Ag3TaSe4 [P-43m] by r2SCAN and r2SCAN+rVV10 => highest linear electro-optical (Pockels) coefficient 0.30 pm/V, largest EO figure of merit n³r 3.57 pm/V, maximum electro-optic figure of merit n³r/ε (ε along the field) 0.65 pm/V, refractive index 2.274
Zr5Pb3Se [P63/mcm] by r2SCAN+SOC => density of states within about 0.4 eV of the Fermi energy 0.472 states/eV per atom
MgCdTe2 [Cm] by HSE06 => calculated smallest valence-to-conduction band separation at the same k-point 2.39 eV, calculated band gap including spin-orbit coupling 2.11 eV, calculated minimum direct band gap with spin-orbit coupling 2.11 eV
ZnSb [P-1] by r2SCAN+rVV10 => orbital-resolved DOS at EF for Zn 3d (eV⁻¹ per Zn atom) 0.002, orbital-resolved DOS at EF for Sb 5s (eV⁻¹ per Sb atom) 0.013, orbital-resolved DOS at EF for Sb 5p (eV⁻¹ per Sb atom) 0.11